DFT results

TiMoTaO6 (space group P-31c); r²SCAN; unit cell volume (18 atoms) 202.9 Å³; volume per atom 11.27 Å³
zinc-blende CdSe (space group F-43m); PBE+D3(BJ); conventional cell volume (Z = 4) 231.9 Å³
InAgAu (space group I4mm, #107); GGA-PBEsol; unit cell volume 111.0 Å³; number of atoms in the cell 6
Zr11Pb2N10 (space group C2/m, #12); r²SCAN; unit-cell volume 648.1 Å³; number of formula units Z 2